First-principles data

Calculations on rhombohedral ZrSc8N6 [R-3] with r2SCAN yield an elongation of the equilibrium shape of 1 and a flatness of the equilibrium shape of 1.12. Calculations on IrCu6Zn10 [P-31m] with r2SCAN yield a permittivity at 633 nm (ε1) of -13 and a permittivity at 633 nm (ε2) of 19. Calculations on NiPS3 [R-3] (at 300 K) with r²SCAN+rVV10 yield a median free path (heat carriers) of 53 nm, a median speed (heat carriers) of 3.6 km/s and a median lifetime (heat carriers) of 13 ps. Calculations on RbTl2InBr4 [P2/m] with PBEsol yield a lowest optical phonon at the zone centre (negative if imaginary) of 14.93 cm⁻¹, a mean electronic relative permittivity of 4.734 and a long-wavelength refractive index (mean over directions) of 2.176. With r2SCAN, we obtain for Ba3Rh2MoO9 [P63/mmc] a field gradient Vzz (Rh) of 1.20 ×10²¹ V/m², a field gradient's asymmetry (Rh) of 0.00, a field gradient Vzz (Mo) of 1.80 ×10²¹ V/m², a field gradient's asymmetry (Mo) of 0.00, a quadrupole coupling size (Mo) of 0.957 MHz and a highest NQR line (Mo) of 0.287 MHz. Calculations on CsNa2As [R-3m] with PET-OMat-S (machine-learned potential) yield a shear modulus (Hill average) of 7.46 GPa, a Young's modulus (Hill average) of 18.38 GPa, an elastic constant C11 of 39.90 GPa, an elastic constant C12 of 10.97 GPa, an elastic constant C13 of 0.71 GPa and an elastic constant C33 of 14.65 GPa. Calculations on monoclinic WCaSrBaO6 [Cm] with r2SCAN yield a largest electrons' part of the Pockels coefficient of 0.28 pm/V. Calculations on Mn3Pt [P63/mmc] with r2SCAN yield a magnetisation of 0.73 T and a spin polarisation at Fermi level of -22 %. With r2SCAN, we obtain for Si at the Al position paired with Li at the Al position in aluminium nitride a lowest energy found relative to the nearest pair (charge -1, 4.37 Å apart) of 0.40 eV. With r2SCAN, we obtain for orthorhombic MgSe2 [Pnnm] (at T = 300 K) a cubic forces at classical thermal displacements percent of harmonic of 21, a four phonon percent of heat carrying phonons scattering of 12 and a tunnelling percent of conductivity of 1. Calculations on monoclinic RuInO4 [P2_1/c] (at T = 600 K) with r2SCAN yield a lattice thermal conductivity within one 100 nm grain (a) of 4.0 W/(m K), a lattice thermal conductivity within one 100 nm grain (b) of 3.8 W/(m K) and a lattice thermal conductivity within one 100 nm grain (c) of 4.2 W/(m K). With r2SCAN, we obtain for rhombohedral Al3Cu6Sr2 [R-3c] a plasma frequency of 3.15 eV, a rms Fermi velocity of 4.66 ×10⁵ m/s, a resistivity times mean free path of 25.3 ×10⁻¹⁶ Ω m², a lowest plasma frequency of 2.81 eV, a highest plasma frequency of 3.30 eV and a resistivity times mean free path along best axis of 23.1 ×10⁻¹⁶ Ω m². With PBEsol+U, we obtain for triclinic V4CrMnO12 [P1] a static dielectric constant of 13.0. With r²SCAN+rVV10, we obtain for Bi3AsS6 [P21/m] a field gradient Vzz (As) of -15.4 ×10²¹ V/m², a field gradient's asymmetry (As) of 0.12, a quadrupole coupling size (As) of 115 MHz and a highest NQR line (As) of 57.9 MHz. With r2SCAN, we obtain for AlPoCl [Pnnm] a r2SCAN gap without the coupling of 2.77 eV. With r²SCAN+rVV10, we obtain for hexagonal diantimony tritelluride [P6_3mc] a density of 6.29 g/cm³, an energy above competing phases of -35 meV/atom and a cohesive energy of 2.75 eV/atom. Measurements on Sb2Te3 (R-3m) find a cohesive energy of 2.53 eV per atom (heats of formation). Measurements on Sb2Te3 (tellurantimony, R-3m) find a density of 6.511 g/cm³ (calculated from cell, X-ray). Calculations on vacancy-ordered double perovskite rubidium hexabromostannate(IV) [Fm-3m] with BLYP yield a calculated band gap of 1.17 eV. Calculations on AlB2N3 [P3m1] (at 2.5 GPa) with HSE06+BSE yield a refractive index at 589 nm with excitons of 2.210. With r2SCAN, we obtain for rutile tin(IV) oxide a mean Bader basin volume (Sn) of 9.9 Å³ and a mean Bader basin volume (O) of 13.2 Å³. With r2SCAN, we obtain for Heusler GaNbNi2 a states at the Fermi level of 0.52 per eV per atom. With r²SCAN+U and HSE06, we obtain for NaCo(SO4)F·2H2O [P21/m] a highest polar longitudinal frequency of 3636 cm-1. Calculations on tetrataenite (FeNi) (+3.38% [100]/[001] shear strain) with PBEsol+DMFT yield a largest lasting moment of a d shell in the paramagnet of 2.070 μB and a largest instantaneous moment of a d shell of 2.498 μB. Calculations on cubic ZrHf3O [Pm-3m] with vdW-DF3-opt1 yield a Poisson's ratio (Hill average) of 0.276, a longitudinal speed of sound in a polycrystal of 4.580 km/s, a transverse speed of sound in a polycrystal of 2.549 km/s and an elastic Debye temperature of 323.9 K. Calculations on MgHfPdZn [F-43m] with r2SCAN yield an interband ε2 (0.5 eV) of 45, an interband ε2 (0.75 eV) of 60, an interband ε2 (1 eV) of 41, an interband ε2 (1.25 eV) of 32, an interband ε2 (1.5 eV) of 16 and an interband ε2 (2 eV) of 9.2. Calculations on Li at the Mg position in trigonal Bi2Mg2Ca [P-3m1] (optimal growth conditions for forming the defect) with r²SCAN+rVV10 with HSE06 band edges yield a formation energy with Fermi level at valence band top (charge 0) of 0.29 eV and a formation energy with Fermi level at valence band top (charge -1) of 0.30 eV. Calculations on TiV2N [P4/nmm] with r2SCAN yield a plasma frequency of 3.01 eV, a rms Fermi velocity of 2.59 ×10⁵ m/s, a resistivity times mean free path of 16.3 ×10⁻¹⁶ Ω m², a lowest plasma frequency of 1.92 eV, a highest plasma frequency of 3.43 eV and a resistivity times mean free path along best axis of 13.5 ×10⁻¹⁶ Ω m². Calculations on orthorhombic GaNi2AgF8 [Cmmm] with r²SCAN+U yield an electron density of states mass of 0.49 m_e, an effective density of conduction states at 300 K of 8.6e+18 per cm³, a distance to the next conduction band of its spin of 0.49 eV, a hole mass of 3.6 m_e, a hole density of states mass of 8.9 m_e and an effective density of valence states at 300 K of 6.6e+20 per cm³. With HSE06, we obtain for Ba2BiAlO6 [Fm-3m] a calculated band gap of 1.19 eV. With r2SCAN, we obtain for BaAlV2O8 [P-3m1] a mean Bader basin volume (Ba) of 24.3 Å³, a mean Bader basin volume (Al) of 3.1 Å³, a mean Bader basin volume (V) of 7.7 Å³ and a mean Bader basin volume (O) of 16.6 Å³. Calculations on (In2O3)0.6(ZnO)0.304(SnO2)0.096 glass with r²SCAN+rVV10 (remark: a learned potential made the glass) yield a mean Born charge (In) of 3.26 e, a mean Born charge (O) of -2.15 e, a mean Born charge (Sn) of 3.94 e and a mean Born charge (Zn) of 2.14 e. With r2SCAN, we obtain for monoclinic Th2FeS5 [C2/c] (at T = 300 K) a frequency below which heat is carried in 100 nm grains (50%) of 45 cm-1 and a frequency below which heat is carried in 100 nm grains (90%) of 137 cm-1. With HSE06, we obtain for trigonal Zr3C2 [P-3m1] ((11-20) plane strained biaxially by -1.5%) a density of states within about 0.2 eV of the Fermi level of 0.419 states/eV per atom, an energy relative to the unstrained cell of 7.203 meV/atom and a mean in-plane stress, positive in tension of -5.017 GPa.